First-principles data

Within r2SCAN+rVV10, C16H12Cl2CoN8 in P-1 is found to have an energy above the ground-state hull of 307 meV per atom, a cohesive energy E$_c$ of 5.03 eV/atom and a calculated density of 1.73 g/cm3.
CuAu-ordered Ga$_{0.5}$Al$_{0.5}$N in P$\bar{4}$m2, No. 115 was studied in r2SCAN, where its energy above the ground-state hull equals 16 meV per atom, its cohesive energy E$_c$ equals 5.13 eV/atom and its calculated density equals 4.75 g/cm3.
Within r2SCAN+rVV10, PtS2 in P63mc is found to have an energy above the ground-state hull of 0.0 meV per atom, a cohesive energy E$_c$ of 4.53 eV/atom, a calculated density of 7.43 g/cm3 and a ΔH$_f$ (incl. SOC) of -0.444 eV/atom. When PtS2 (P-3m1) is measured, the cohesive energy is 4.25 eV per atom (heats of formation) and the formation enthalpy is -26 kcal/mol (298 K). When PtS2 (hexagonal, P-3m1) is measured, the density is 7.66 g/cm³ (powder).
FrUCl5 in C2/m was studied in r2SCAN+U, where its energy above the ground-state hull equals 18 meV per atom and its calculated density equals 4.42 g/cm3.
MnRaH$_9$ in P6$_3$/mmc, No. 194 was studied in r2SCAN, where its energy above the ground-state hull equals 0.0 meV per atom, its cohesive energy E$_c$ equals 2.52 eV/atom, its calculated density equals 4.38 g/cm3 and its ΔH$_f$ (incl. SOC) equals -0.178 eV/atom.
C$_4$H$_9$Br$_3$FMnN in P2$_1$, No. 4 was studied in r2SCAN+rVV10, where its energy above the ground-state hull equals 99 meV per atom, its cohesive energy E$_c$ equals 3.97 eV/atom and its calculated density equals 2.82 g/cm3.
AgInO$_5$Se in C2/c, No. 15 was studied in r2SCAN, where its energy above the ground-state hull equals 47 meV per atom, its cohesive energy E$_c$ equals 3.69 eV/atom and its calculated density equals 5.63 g/cm3.
C8H6Br4 in P21/c was studied in r2SCAN+rVV10, where its energy above the ground-state hull equals 140 meV per atom, its cohesive energy E$_c$ equals 4.55 eV/atom and its calculated density equals 2.77 g/cm3.
Within r2SCAN+rVV10, Sn$_2$Sr$_3$As$_4$ in C2/c, No. 15 is found to have an energy above the ground-state hull of 30 meV per atom, a cohesive energy E$_c$ of 3.74 eV/atom, a calculated density of 4.93 g/cm3 and a ΔH$_f$ (incl. SOC) of -0.957 eV/atom.
WCs$_2$F$_6$ in P$\bar{3}$m1, No. 164 was studied in r2SCAN+U, where its energy above the ground-state hull equals 0.0 meV per atom and its calculated density equals 5.44 g/cm3.
InTl$_2$NaI$_4$ in P2/m, No. 10 was studied in r2SCAN+rVV10, where its energy above the ground-state hull equals 36 meV per atom, its cohesive energy E$_c$ equals 2.61 eV/atom, its calculated density equals 5.53 g/cm3 and its ΔH$_f$ (incl. SOC) equals -0.774 eV/atom.
MnSrCl$_5$ in C2/c, No. 15 was studied in r2SCAN+U+rVV10, where its energy above the ground-state hull equals 50 meV per atom and its calculated density equals 2.86 g/cm3.